First-principles data

With HSEsol, we obtain for Hg3Ga2S2Cl4 (C2/m) a volume of the unit cell (Z = 2) of 584.8 Å³ and a volume per atom of 26.58 Å³.
Calculations on Li$_{2}$TaAsO$_{6}$ (P4/m) with DFT (PBE) yield a unit cell volume of 105.7 Å³ and a number of atoms in the cell of 10.
With DFT (r2SCAN), we obtain for BaAu$_{5}$Zn (I$\bar{4}$m2) a volume of the conventional unit cell of 287.8 Å³ and a number of formula units Z of 2.
With DFT (PBE), we obtain for CsKMnH$_{6}$ (F$\bar{4}$3m) a unit-cell volume (Z = 4) of 654.1 Å³.
Calculations on BaCd$_{3}$Se$_{4}$ (Pm$\bar{3}$m) with DFT (PBE) yield a conventional cell volume (Z = 1) of 223.7 Å³.
With r2SCAN+rVV10, we obtain for KCuZrS$_{3}$ (Cmcm) a volume of the conventional unit cell of 506.6 Å³ and a number of atoms in the cell of 24.
Calculations on InAl$_{4}$P$_{4}$Sb (R3m) with DFT-LDA yield a cell volume V (hexagonal axes) of 674.0 Å³, a number of atoms in the cell of 30 and a volume per atom of 22.47 Å³.
With r2SCANh, we obtain for Mg$_{15}$BeSnSi$_{15}$As$_{32}$ (P1) a unit-cell volume of 1485 Å³, a number of atoms in the cell of 64 and a volume per atom of 23.21 Å³.
With DFT (r2SCAN), we obtain for La$_{3}$FeSn (Pm$\bar{3}$m) a cell volume of 142.9 Å³ and a number of atoms in the cell of 5.
With r2SCAN+U, we obtain for BiV$_{2}$O$_{6}$ (P$\bar{1}$) a cell volume (Z = 2) of 224.5 Å³ and a volume per atom of 12.47 Å³.
With DFT (PBEsol), we obtain for V$_{4}$Cd$_{5}$O$_{12}$ (C2/c) a cell volume (Z = 4) of 1026 Å³.
With DFT (r2SCAN), we obtain for TaAu$_{4}$ (I4/mmm) a volume of the unit cell (Z = 2) of 174.7 Å³.
Calculations on AlGaP$_{2}$O$_{8}$ (C2) with BEEF-vdW yield a unit-cell volume (24 atoms) of 352.0 Å³.
Calculations on TiTaMoRu (F-43m) with DFT (r2SCAN) yield a unit cell volume (Z = 4) of 248.8 Å³.
With r2SCAN-L, we obtain for Cs2CaClI3 (Immm) a unit-cell volume (Z = 2) of 638.4 Å³ and a volume per atom of 45.60 Å³.
With DFT (r2SCAN), we obtain for RbCo$_{2}$As$_{2}$ (I4/mmm) a conventional cell volume of 202.1 Å³ and a number of formula units Z of 2.